Computed values

A calcium vacancy defect (v_Ca) in grossular garnet Ca3Al2Si3O12 was studied in r²SCAN with HSE06 band edges (remark: further charges may be stable), where its transition level above valence band (-1/-2) equals 2.47 eV and its transition level below conduction band (-1/-2) equals 4.59 eV.
Within r2SCAN meta-GGA, substitutional magnesium complexed with substitutional magnesium (Mg_C–Mg_C) in cubic carbon in Fd-3m (remark: Mg_C–Mg_C(+2) is lower with its parts further apart; Mg_C–Mg_C(+2) may not be converged; a lower state of Mg_C–Mg_C(+2) may be missing) is found to have a transition level above valence band (+2/-2) of 0.99 eV.
An oxygen-on-sulfur substitution (O_S) in r-boron monosulfide in R-3m was studied in r²SCAN+rVV10 with HSE06 band edges, where its transition level above valence band (0/-1) equals 2.32 eV and its transition level below conduction band (0/-1) equals 0.64 eV.
A manganese-on-arsenic substitution (Mn_As) in trigonal PbAs2O6 in P-31m was studied in r²SCAN with HSE06 band edges (remark: further charges may be stable), where its transition level above valence band (-1/-2) equals 3.03 eV and its transition level below conduction band (-1/-2) equals 0.83 eV.
Within r2SCAN meta-GGA, a carbon-on-nitrogen substitution complexed with a magnesium-on-silicon substitution (C_N–Mg_Si) in β-silicon nitride (remark: C_N–Mg_Si can rearrange into a lower defect) is found to have a transition level above valence band (+2/+1) of -0.44 eV, a transition level above valence band (+1/0) of -0.04 eV, a transition level above valence band (0/-1) of 1.06 eV, a transition level above valence band (-1/-2) of 1.88 eV and a transition level above valence band (-2/-3) of 2.87 eV.
Interstitial hydrogen (H_i) in tetragonal calcium copper nitride (CaCuN) in P4_2/mmc was studied in DD-RSH-CAM, where its transition level above valence band (+1/-1) equals 1.52 eV and its transition level below conduction band (+1/-1) equals 0.37 eV.
An antimony vacancy defect (v_Sb) in orthorhombic ordered Ga0.2Al0.8Sb in Imm2 (site 2b at 0 0.5 0.75) was studied in HSE06 hybrid DFT (remark: further charges may be stable), where its transition level above valence band (+3/+1) equals 0.03 eV, its transition level below conduction band (+3/+1) equals 1.57 eV, its transition level above valence band (+1/-1) equals 0.77 eV, its transition level below conduction band (+1/-1) equals 0.83 eV, its transition level above valence band (-1/-3) equals 1.02 eV and its transition level below conduction band (-1/-3) equals 0.58 eV.
An oxygen vacancy defect complexed with an oxygen vacancy defect (v_O–v_O) in α-alumina in R-3c was studied in PBE0 (remark: v_O–v_O(-4) may not be converged; the host may rearrange around v_O–v_O(-4)), where its transition level above valence band (-2/-4) equals 8.48 eV.
Within HSE06 hybrid DFT, a selenium vacancy defect (v_Se) in wurtzite cadmium selenide (remark: further charges may be stable) is found to have a transition level above valence band (+2/0) of 1.10 eV and a transition level below conduction band (+2/0) of 0.48 eV.
Substitutional nitrogen (N_Te) in trigonal tellurium in P3_121 was studied in r²SCAN+rVV10 with HSE06 band edges, where its transition level above valence band (0/-1) equals 0.00 eV and its transition level below conduction band (0/-1) equals 0.60 eV.
Within r²SCAN with HSE06 band edges, a phosphorus-on-silicon substitution (P_Si) in monoclinic Ca4SiN4 in P2_1/c is found to have a transition level above valence band (+1/0) of 2.43 eV and a transition level below conduction band (+1/0) of 0.03 eV.
Within r²SCAN with HSE06 band edges, Te on Zn's site in Zn2MoO4(TeO3) in P21 (site 2a at 0.02 0 0.26) (remark: further charges may be stable) is found to have a transition level above valence band (-1/-2) of 3.89 eV and a transition level below conduction band (-1/-2) of 0.91 eV.